| Compound | Symmetry | Theory | Remark | Result |
|---|---|---|---|---|
| Ca$_3$NiTiO$_6$ | R-3c | r2SCAN+U | - | rms thermal displacement of Ca atoms parallel to c at 298 K 0.076 Å; rms vibrational amplitude of calcium in a direction perpendicular to c at 298 K 0.078 Å; rms thermal displacement of Ni atoms parallel to c at 298 K 0.074 Å; rms vibrational amplitude of nickel in a direction perpendicular to c at 298 K 0.091 Å; rms thermal displacement of Ti atoms parallel to c at 298 K 0.066 Å; rms vibrational amplitude of titanium in a direction perpendicular to c at 298 K 0.067 Å |
| Y$_2$ZnTe | R-3m | r2SCAN+rVV10 | - | wavelength of the dip in R(λ) 520 nm; reflectance R(λ$_{dip}$) 30 % |
| Ca$_5$CuO$_6$ | C2/m | DFT (r2SCAN) | - | distance to the convex hull 94 meV atom⁻¹; E$_{coh}$ per atom 5.34 eV atom⁻¹; mass per unit volume 3.81 g/cm3 |
| cesium strontium iodide (CsSrI$_3$) | Cmcm | hybrid DFT (HSE06) | without LO-TO splitting | maximum zone-center phonon frequency (no LO-TO splitting) 127 cm-1 |